First-principles data

[r²SCAN + spin-orbit coupling] SnGe₂TeSe₂ (Cmc2₁): r2SCAN+SOC band gap = 0.51 eV